Computed values

Sn<sub>3</sub>Y<sub>7</sub>C<sub>2</sub> (I4/mmm, No. 139)
functional: DFT (r2SCAN)
net moment: 0.00 μB/formula unit